DFT results

ErCoC (P42/mmc)
functional: DFT-r2SCAN
net magnetic moment excluding 4f moments: 0.00 μB per formula unit

Dy2Cu(SO4)2(TeO3)2 (P-1)
functional: DFT-r2SCAN
net magnetic moment excluding 4f moments: 0.00 μB per formula unit

monoclinic Ho5 Ir2 O12 (C2/m, no. 12)
functional: DFT-r2SCAN
remark: 4f levels left out
net magnetic moment excluding 4f moments: 3 μB per formula unit
magnetization excluding 4f moments: 0.14 T
percentage spin polarisation at E_F without 4f moments: -100

tetragonal Dy1 Ni10 Si2 (P4/nmm, no. 129)
functional: DFT-r2SCAN
net magnetic moment excluding 4f moments: 0.00 μB per formula unit

orthorhombic Fe1 Pr1 Si2 (Cmcm, no. 63)
functional: DFT-r2SCAN
net magnetic moment excluding 4f moments: 0.00 μB per formula unit

Er5Si4 (P21/c)
functional: DFT-r2SCAN
net magnetic moment excluding 4f moments: 0.32 μB per formula unit
magnetization excluding 4f moments: 0.019 T
percentage spin polarisation at E_F without 4f moments: 18

BaPr2FeS5 (I4/mcm)
functional: DFT-r2SCAN
net magnetic moment excluding 4f moments: 0.00 μB per formula unit

Sm4Fe3B6 (C2/m)
functional: DFT-r2SCAN
net magnetic moment excluding 4f moments: 0.00 μB per formula unit